* Hf3BN2 (Immm), under biaxial strain of -1.5% in the (001) plane: r2SCAN meta-GGA longest B–neighbour distance in the first coordination sphere 2.317 Å, strain perpendicular to the (001) plane 0.809 %